Computed values

Pb3ZrHf2O9 (Pm) by DFT (LDA) => cell volume V 208.1 Å³, number of atoms in the cell 15
PuLaK2O4 (P2/m, #10) by r2SCAN+U => volume of the unit cell 144.2 Å³, number of formula units Z 1
BeGeAs2 (I-42d, #122) by DFT-r2SCAN => volume of the conventional unit cell (Z = 4) 316.3 Å³
ordered Mg0.5Zn0.5Sn (P4/mmm, #123) by DFT-r2SCAN => unit cell volume 88.72 Å³, number of atoms in the cell 4
W3Ti2 (Fmmm, #69) by DFT-PBE => conventional cell volume 323.5 Å³, number of formula units Z 4
Hg5S2SeTe2 (R3m, #160) by DFT-r2SCAN => unit cell volume (hexagonal axes) 911.5 Å³, number of formula units Z 3, volume per atom 30.38 Å³
BeMgO2 (R-3m, #166) by DFT-r2SCAN => unit cell volume (hexagonal axes) 127.0 Å³, number of formula units Z 3
Be2NaGe2 (P4/nmm, #129) by DFT-PBE => volume of the conventional unit cell 157.2 Å³, number of atoms in the cell 10, volume per atom 15.72 Å³
AgK (Pm-3m, #221) by DFT-r2SCAN => unit cell volume (2 atoms) 66.22 Å³
SnZrPb2O6 (P4/mmm, #123) by DFT-PBEsol => unit cell volume (10 atoms) 138.6 Å³
AuAsS (Pnma) by DFT-PBEsol => cell volume (Z = 4) 268.0 Å³
Al4Cu2Ag (R-3m, #166) by DFT-HSE06 => volume of the unit cell (hexagonal axes, 21 atoms) 354.2 Å³
GaHgTeI (P3m1, #156) by optB86b-vdW => cell volume 133.5 Å³, number of formula units Z 1
CsK2OI (P4/mmm) by DFT-r2SCAN => unit cell volume (5 atoms) 169.3 Å³, volume per atom 33.85 Å³
Na2Np2O7 (C2/m) by r2SCAN+U => cell volume (Z = 4) 626.1 Å³, volume per atom 14.23 Å³
AgSi2Bi2As (Cc, #9) by DFT-r2SCAN => unit cell volume 672.7 Å³, number of formula units Z 4
PdCoFe (Pnma, #62) by PET-OMat-S (machine-learned potential) => volume of the conventional unit cell 146.4 Å³, number of formula units Z 4
osarsite (OsAsS) by DFT-PBEsol => volume of the conventional unit cell 194.6 Å³, number of atoms in the cell 12, volume per atom 16.22 Å³
RuVNbC (P-3m1, #164) by MACE-MPA-0 (machine-learned potential) => cell volume (Z = 2) 103.0 Å³
Zr2HfCa3Sb6 (Cm, #8) by PET-MAD-S 1.6 (machine-learned potential) => volume of the unit cell 684.5 Å³, number of atoms in the cell 24
CaSi4O4 (I4_1/amd, #141) by DFT-r2SCAN => cell volume 759.6 Å³, number of formula units Z 4, volume per atom 21.10 Å³
Ti5NiCd2 (P4mm) by DFT-r2SCAN => unit cell volume 136.0 Å³, number of atoms in the cell 8
NdFe4Co5Si4 (I4/mcm) by DFT-PBE => cell volume 696.1 Å³, number of atoms in the cell 56, volume per atom 12.43 Å³
Li2BaAg2 (I4/mmm) by r2SCAN+rVV10 => unit-cell volume (10 atoms) 247.0 Å³
TiNiAl4 (I212121) by MEAM (force field) => volume of the unit cell (48 atoms) 726.3 Å³, volume per atom 15.13 Å³
PbTlIBr2 (Cmc2_1, #36) by DFT-HSE06 => unit cell volume 767.7 Å³, number of formula units Z 4, volume per atom 38.39 Å³
VCrGaO4Cl (C2/m, #12) by r2SCAN+U => cell volume (32 atoms) 392.3 Å³
Cu2SrSiSe4 (P3_121, #152) by r2SCAN+rVV10 => cell volume V (Z = 3) 550.3 Å³, volume per atom 22.93 Å³
Ga4Ni5Ba2 (Fmmm, #69) by DFT-r2SCAN => volume of the conventional unit cell (44 atoms) 805.2 Å³, volume per atom 18.30 Å³
Sr2BiBr (R-3m) by PBEsol+D3 => cell volume V (hexagonal axes, 12 atoms) 419.3 Å³
Cr6In6P2N (C2/m) by DFT-r2SCAN => volume of the conventional unit cell (30 atoms) 552.6 Å³, volume per atom 18.42 Å³
GaBO3 (gallium borate) (P6_322, #182) by DFT-HSE06 => unit cell volume 87.20 Å³, number of formula units Z 2